Calculated properties

Crystal; Method; Remark; n(1550 nm)
amorphous Se₆₅Si₁₉Ge₁₆; r2SCAN with HSE06's shift; a learned potential made the glass; 2.254
amorphous Se₈₁S₁₄Ge₅; r2SCAN with HSE06's shift; a learned potential made the glass; 2.549
amorphous Sb₃₈Te₂₃Ge₂₀Se₁₉; r2SCAN with HSE06's shift; a learned potential made the glass; 4.861
amorphous As24Se76; r2SCAN with HSE06's shift; a learned potential made the glass; 2.761
amorphous As₄₅S₃₄Se₂₁; r2SCAN with HSE06's shift; a learned potential made the glass; 2.655
amorphous Ge31Sb7Te32Se30; r2SCAN with HSE06's shift; a learned potential made the glass; 3.580
amorphous Ge28Se37S35; r2SCAN with HSE06's shift; a learned potential made the glass; 2.221
amorphous Ge₄₉Se₃₉S₁₂; r2SCAN with HSE06's shift; a learned potential made the glass; 3.475